[r2SCAN] Mo7Si3 (space group Cmmm): magnetic moment = 0.00 μB per formula unit
[LDA] Sc4Co6InGa (space group P-3m1) (remark: doubtful; another spin order may be lower): magnetic moment per formula unit = 0.51 μB
[r2SCAN] YFeCo2 (space group R-3m): total spin moment = 4.85 μB per formula unit
[r2SCAN] Ag2HgSiTe4 (space group Pmn21): net magnetic moment per f.u. = 0.00 μ_B
[r2SCAN+rVV10] KIrTe2 (space group R-3m): net magnetic moment per f.u. = 0.00 μ_B
[r2SCAN] TlMnO3 (space group Pnma): magnetic moment per formula unit = 3.91 μB
[r2SCAN] LiBiCu2F8 (space group I422): magnetic moment = 0.00 μB per formula unit
[PBE] Si7Sb (space group I-42m): magnetic moment per formula unit = 0.00 μB